## HgIn4Te3 (P2/c), (10-1) surface
DFT (r2SCAN) results
r2SCAN energy change on adsorption of H2O without dissociation: -0.40 eV